Computed values

According to DFT-r2SCAN, Ca3Pd4P4 in Immm has an energy above the convex hull of 29 meV atom⁻¹, a cohesive energy of 4.32 eV/atom, a D(EF) of 0.46 per eV per atom, an unrenormalized Sommerfeld coefficient γ0 of 11.9 mJ/(mol K²) and a mass per unit volume of 5.53 g/cm3.

According to a learned potential, quasi-harmonic to first order, at constant pressure, without any electrons' part, on a structure that the potential relaxed and DFT didn't, Li13Ni6Ge5O21F3 in Cm has a heat capacity at constant pressure at 300 K by a learned potential of 917 J/(mol K).

According to PBEsol+DMFT, Co10CuNi in Cm has an electronic specific-heat coefficient γ of 194.5 mJ/(mol K²).

Measurements on Ba3(AsO4)2 (R-3m) find a standard entropy of 309.6 J/(mol K) (298.15 K). According to DFT-r2SCAN, Ba3(AsO4)2 in R-3m has a vib. entropy (50 K) of 40 J/(mol K), a vib. entropy (100 K) of 116 J/(mol K), a vib. entropy (200 K) of 240 J/(mol K), a vib. entropy (298 K) of 335 J/(mol K), a vib. entropy (600 K) of 530 J/(mol K) and a vib. entropy (1000 K) of 688 J/(mol K).

According to DFT-r2SCAN, Ti5N3H2 in R-3m has an energy above the convex hull of 59 meV atom⁻¹, a cohesive energy of 5.62 eV/atom, a D(EF) of 0.47 per eV per atom, an unrenormalized Sommerfeld coefficient γ0 of 11.2 mJ/(mol K²) and a mass per unit volume of 5.02 g/cm3.

According to r2SCAN+rVV10, Sr2InSnN in P21/m has an energy above the convex hull of 59 meV atom⁻¹, a cohesive energy of 3.64 eV/atom, a D(EF) of 0.04 per eV per atom, an unrenormalized Sommerfeld coefficient γ0 of 0.50 mJ/(mol K²), a mass per unit volume of 5.18 g/cm3 and a formation energy with SOC of -0.686 eV/atom.

According to DFT-r2SCAN, TiRuRhIr in Pmmm has an energy above the convex hull of 65 meV atom⁻¹, a cohesive energy of 6.45 eV/atom, a D(EF) of 1.04 per eV per atom, an unrenormalized Sommerfeld coefficient γ0 of 9.84 mJ/(mol K²), a mass per unit volume of 13.1 g/cm3 and a formation energy with SOC of -0.563 eV/atom.

At the DFT-r2SCAN level, Ti2VGe2 in P4/mbm shows an energy above the convex hull of 71 meV atom⁻¹, a cohesive energy of 4.97 eV/atom, a D(EF) of 0.51 per eV per atom, an unrenormalized Sommerfeld coefficient γ0 of 6.00 mJ/(mol K²) and a mass per unit volume of 6.29 g/cm3.

At the PBEsol+DMFT level, Lu4NbV3Si4 in I-42m shows an electronic specific-heat coefficient γ of 45.52 mJ/(mol K²).

At the DFT-r2SCAN level, MnCoGe in Ima2 shows an energy above the convex hull of 0.0 meV atom⁻¹, a cohesive energy of 4.19 eV/atom, a D(EF) of 0.29 per eV per atom, an unrenormalized Sommerfeld coefficient γ0 of 2.04 mJ/(mol K²) and a mass per unit volume of 7.97 g/cm3.

According to DFT-r2SCAN, CaAuInAl in C2/m has an energy above the convex hull of 31 meV atom⁻¹, a cohesive energy of 3.50 eV/atom, a D(EF) of 0.30 per eV per atom, an unrenormalized Sommerfeld coefficient γ0 of 2.84 mJ/(mol K²), a mass per unit volume of 7.23 g/cm3 and a formation energy with SOC of -0.650 eV/atom.

According to DFT-r2SCAN, LaMgNiGe2 in P4/nmm has an energy above the convex hull of 0.0 meV atom⁻¹, a cohesive energy of 4.33 eV/atom, a D(EF) of 0.34 per eV per atom, an unrenormalized Sommerfeld coefficient γ0 of 4.00 mJ/(mol K²) and a mass per unit volume of 6.22 g/cm3.

According to r2SCAN+rVV10, Sc2GeTe4 in C2/m has a vib. entropy (50 K) of 47.6 J/(mol K), a vib. entropy (100 K) of 123.9 J/(mol K), a vib. entropy (200 K) of 228.2 J/(mol K), a vib. entropy (298 K) of 294.7 J/(mol K), a vib. entropy (600 K) of 414.4 J/(mol K) and a vib. entropy (1000 K) of 503.3 J/(mol K).

At the DFT-r2SCAN level, Nb2RuPt6 in C2/m shows an energy above the convex hull of 71 meV atom⁻¹, a cohesive energy of 6.49 eV/atom, a D(EF) of 0.57 per eV per atom, an unrenormalized Sommerfeld coefficient γ0 of 11.97 mJ/(mol K²), a mass per unit volume of 17.38 g/cm3 and a formation energy with SOC of -0.557 eV/atom.

At the r2SCAN, harmonic, at constant volume level, Ni3Si in Pm-3m shows a harmonic heat capacity CV at 298 K (r2SCAN) of 89.2 J/(mol K).

According to DFT-r2SCAN, CmFeC2 in Amm2 has an energy above the convex hull of 23 meV atom⁻¹, a cohesive energy of 6.07 eV/atom, a D(EF) of 0.10 per eV per atom, an unrenormalized Sommerfeld coefficient γ0 of 0.29 ×10⁻⁴ k_B/K per atom, a mass per unit volume of 10.4 g/cm3 and a net magnetic moment of 0.00 μB per formula unit.

According to r2SCAN, harmonic, at constant volume, V2P in Pnnm has a harmonic heat capacity CV at 298 K (r2SCAN) of 63.3 J/(mol K).

At the DFT-r2SCAN level, Ba2Au7Zn in P-4m2 shows an energy above the convex hull of 71 meV atom⁻¹, a cohesive energy of 3.47 eV/atom, a D(EF) of 0.32 per eV per atom, an unrenormalized Sommerfeld coefficient γ0 of 7.5 mJ/(mol K²), a mass per unit volume of 11.79 g/cm3 and a formation energy with SOC of -0.510 eV/atom.

At the DFT-r2SCAN level, NiTi2S4 in C2/m shows a heat capacity at constant volume (50 K) of 25.2 J/(mol K), a heat capacity at constant volume (100 K) of 79.1 J/(mol K), a heat capacity at constant volume (200 K) of 136.5 J/(mol K), a heat capacity at constant volume (298 K) of 155.4 J/(mol K), a heat capacity at constant volume (600 K) of 169.4 J/(mol K) and a heat capacity at constant volume (1000 K) of 172.9 J/(mol K).

According to DFT-r2SCAN, Ni14PtAu in Amm2 has an energy above the convex hull of 79 meV atom⁻¹, a cohesive energy of 4.58 eV/atom, a D(EF) of 0.87 per eV per atom, an unrenormalized Sommerfeld coefficient γ0 of 33.0 mJ/(mol K²), a mass per unit volume of 10.98 g/cm3 and a formation energy with SOC of 0.051 eV/atom.

According to PBEsol+DMFT, 1T-TiSe2 has an electronic specific-heat coefficient γ of 1.707 mJ/(mol K²).

According to r2SCAN+rVV10, RhIrTe4 in P2/m has an energy above the convex hull of 39 meV atom⁻¹, a cohesive energy of 4.28 eV/atom, a D(EF) of 0.55 per eV per atom, an unrenormalized Sommerfeld coefficient γ0 of 7.80 mJ/(mol K²), a mass per unit volume of 9.22 g/cm3 and a formation energy with SOC of -0.370 eV/atom.

At the r2SCAN, harmonic level, Ca2ScPt7P3 in I-4m2 (element: P) shows a first phonon band gap edge ratio from r2SCAN (upper/lower, 1 when there is no gap) of 1.05, a zero-point vibrational energy (ZPVE) from the r2SCAN meta-GGA of 33.7 meV atom⁻¹, a phonon entropy at 298 K calculated with r2SCAN of 432 J/(mol K), a phosphorus phonon band centre ωav (r2SCAN) of 324 cm⁻¹, a r²SCAN average force constant of phosphorus of 201 N/m and a r2SCAN rms vibrational amplitude of P per Cartesian direction at 0 K of 0.044 angstrom.

According to a learned potential, harmonic, at constant volume, on a structure that the potential relaxed and DFT didn't, NaSn2I5 in Cmcm has a lattice specific heat Cv at 298 K (harmonic phonons, ML potential) of 196.8 J/(mol K).

At the r2SCAN+rVV10 level, Th2AsI2 in P-3m1 shows an energy above the convex hull of 0.0 meV atom⁻¹, a cohesive energy of 5.15 eV/atom, a D(EF) of 0.44 per eV per atom, an unrenormalized Sommerfeld coefficient γ0 of 5.15 mJ/(mol K²), a mass per unit volume of 7.76 g/cm3 and a formation energy with SOC of -1.408 eV/atom.

At the DFT-r2SCAN level, CaZrFe4Si4 in P4/mmm shows an energy above the convex hull of 32 meV atom⁻¹, a cohesive energy of 4.95 eV/atom, a D(EF) of 0.44 per eV per atom, an unrenormalized Sommerfeld coefficient γ0 of 10.3 mJ/(mol K²) and a mass per unit volume of 5.17 g/cm3.

According to DFT-r2SCAN, LiHoSe2 in R-3m has a heat capacity at constant volume (50 K) of 34.8 J/(mol K), a heat capacity at constant volume (100 K) of 71.2 J/(mol K), a heat capacity at constant volume (200 K) of 91.2 J/(mol K), a heat capacity at constant volume (298 K) of 95.6 J/(mol K), a heat capacity at constant volume (600 K) of 98.8 J/(mol K) and a heat capacity at constant volume (1000 K) of 99.2 J/(mol K).

Measurements on Sc2S3 (Fddd) find a standard entropy of 29.5 cal/(mol K) (298 K). At the DFT-PBEsol level, Sc2S3 in R-3c shows a lowest optical-branch frequency at the BZ center (negative for an imaginary mode) of 105.5 cm⁻¹, a mean linear expansion coefficient α at 300 K of 7.288 ppm/K, a Grüneisen γ(300 K) of 1.051, a heat capacity at constant pressure (300 K) of 113.55 J/(mol K) and a S(298.15 K) of 135.85 J/(mol K).

According to DFT-r2SCAN, DyPtGa in Pnma (remark: 4f levels left out) has an energy above the convex hull of 0.0 meV atom⁻¹, a D(EF) of 0.49 per eV per atom, an unrenormalized Sommerfeld coefficient γ0 of 3.48 mJ/(mol K²), a mass per unit volume of 12.27 g/cm3 and a formation energy with SOC of -1.210 eV/atom.

According to r2SCAN, harmonic, at constant volume, Au3GaAl8 in Pm-3m has a harmonic heat capacity CV at 298 K (r2SCAN) of 271 J/(mol K).

According to r2SCAN+U, MgNiPt2O6 in Cmmm has a heat capacity at constant volume (50 K) of 19 J/(mol K), a heat capacity at constant volume (100 K) of 60 J/(mol K), a heat capacity at constant volume (200 K) of 131 J/(mol K), a heat capacity at constant volume (298 K) of 176 J/(mol K), a heat capacity at constant volume (600 K) of 226 J/(mol K) and a heat capacity at constant volume (1000 K) of 240 J/(mol K).

At the DFT-r2SCAN level, Ba3RuN3 in P63/m shows an energy above the convex hull of 0.0 meV atom⁻¹, a cohesive energy of 4.50 eV/atom, a D(EF) of 0.15 per eV per atom, an unrenormalized Sommerfeld coefficient γ0 of 2.45 mJ/(mol K²) and a mass per unit volume of 5.66 g/cm3.